* Cs2RbAg2GaS4 in P21/c, temperature: 300: r2SCAN+rVV10 lattice thermal conductivity in its best direction at 300 K by the Boltzmann equation in r2SCAN 0.36 W/(m K), mean lattice thermal conductivity with one isotope of each element at 300 K by the Boltzmann equation in r2SCAN 0.34 W/(m K), share of the heat-carrying phonons' scattering that is by four-phonon collisions at 300 K by the Boltzmann equation in r2SCAN 23.0 %, free path beyond which half of the heat is carried at 300 K by the Boltzmann equation in r2SCAN 9.9 nm, lattice thermal conductivity along a at 300 K by the Boltzmann equation in r2SCAN 0.32 W/(m K), lattice thermal conductivity along b at 300 K by the Boltzmann equation in r2SCAN 0.36 W/(m K)